First-principles data

[DFT (r2SCAN)] AlGaAg₂O₄ [P3̄m1]: band gap's slope at 300 K = -0.30 meV/K, band gap's zero point shift = -242 meV, band gap's shift at 300 K = -290 meV, band gap's change from 0 to 300 K = -48 meV, mean electronic permittivity = 5.40
[DFT (r2SCAN)] Ge₂SeS [P2₁/m]: band gap's slope at 300 K (by vibrations at a fixed lattice) = -0.25 meV/K, band gap's zero point shift (by vibrations at a fixed lattice) = -60 meV, band gap's shift at 300 K (by vibrations at a fixed lattice) = -109 meV
[DFT (r2SCAN)] ScAgSe₂ [P2₁2₁2₁]: band gap's slope at 300 K (by vibrations at a fixed lattice) = -0.28 meV/K, band gap's zero point shift (by vibrations at a fixed lattice) = -77 meV, band gap's shift at 300 K (by vibrations at a fixed lattice) = -132 meV
[DFT (r2SCAN)] alpha-gallium mononitride: band gap's slope at 300 K = -0.39 meV/K, band gap's zero point shift = -242 meV, band gap's shift at 300 K = -307 meV, band gap's change from 0 to 300 K = -65 meV, mean electronic permittivity = 5.40; vs lab value: electronic permittivity 5.4 (wurtzite)
[DFT (r2SCAN)] BeAg₂GeS₄ [I4̄]: band gap's slope at 300 K (by thermal expansion) = -0.08 meV/K, band gap's zero point shift (by thermal expansion) = -24 meV, band gap's shift at 300 K (by thermal expansion) = -36 meV
[DFT (r2SCAN)] Al₇YN₈ [Cm]: band gap's slope at 300 K (by thermal expansion) = -0.07 meV/K, band gap's zero point shift (by thermal expansion) = -51 meV, band gap's shift at 300 K (by thermal expansion) = -58 meV
[DFT (r2SCAN)] Al₅C₃N [P6₃/mmc]: band gap's slope at 300 K = -0.42 meV/K, band gap's zero point shift = -275 meV, band gap's shift at 300 K = -338 meV, band gap's change from 0 to 300 K = -63 meV, mean electronic permittivity = 6.50
[DFT (r2SCAN)] Al4SbAs3 [P-43m]: band gap's slope at 300 K (by vibrations at a fixed lattice) = -0.35 meV/K, band gap's zero point shift (by vibrations at a fixed lattice) = -67 meV, band gap's shift at 300 K (by vibrations at a fixed lattice) = -138 meV